Calculated properties

Crystal & Space group & Case & Method & Remark & Result & experiment \\
\hline
β-manganese dioxide & P4$_2$/mnm & temperature: 300 K & r²SCAN+U & - & κ$_L$ 64 W/mK; k$_L$ (no isotope scattering) 64 W/mK; lattice contribution to the thermal conductivity with 100 nm grains 34 W/mK; phononic thermal diffusivity 21 mm²/s; isochoric heat capacity Cv 3.08 MJ/(m³ K); heat-capacity-weighted anharmonic linewidth (% of frequency) 0.60 & MnO2 (phase not stated): thermal conductivity 7.234 W/(m K) (298 K) \\
RbB3O5 & P212121 & - & r2SCAN meta-GGA & - & m$_e$* 0.58 m_e & - \\
indium(I) selenide & - & (001) thin film, film thickness ~9 Å & r2SCAN meta-GGA & - & calculated band gap E$_g$ 0.00 eV & - \\
monolayer ZrS2 on Mo(110) & - & - & r²SCAN+rVV10 with HSE06 band edges & the sheet didn't stay whole; this method failed a lab check: a barrier's change between two contacts, against spectra & n-type Schottky barrier height 0.642 eV; p-type Schottky barrier height 1.344 eV & - \\
tetragonal Al$_3$PdFe$_2$ & P4/mmm & - & r²SCAN + SOC & - & magnetocrystalline anisotropy energy per unit volume 1.41 MJ/m³; magnetic anisotropy energy (MAE) 0.34 meV per magnetic atom & - \\
rhombohedral Ta$_3$SbP$_6$O$_{24}$ & R3 & electron carriers & r²SCAN + SOC & The electrons are so heavy that they may hop rather than move in bands, which the calculation assumes & largest ratio of power factor to scattering time at 300 K 5.0 ×10¹⁰ W/(m K² s); largest ratio of power factor to scattering time at 600 K 4.3 ×10¹⁰ W/(m K² s); largest ratio of power factor to scattering time at 900 K 3.6 ×10¹⁰ W/(m K² s) & - \\
monoclinic PtCuNaO$_4$ & C2/m & - & r²SCAN+U & - & electric field gradient V$_{zz}$ at Na -0.37 ×10²¹ V/m²; EFG asymmetry parameter η at the Na site 0.87; magnitude of the Na quadrupole coupling constant 0.921 MHz; highest ν$_{NQR}$(Na) 0.515 MHz & - \\
Sr12Zn5In & Immm & - & r2SCAN meta-GGA & - & modulus of rigidity 11.8 GPa; Young's modulus E 29.4 GPa; Poisson's ratio 0.25; ρ$_{calc}$ 3.58 g/cm³; K 19.5 GPa; Ranganathan–Ostoja-Starzewski anisotropy index 0.04 & - \\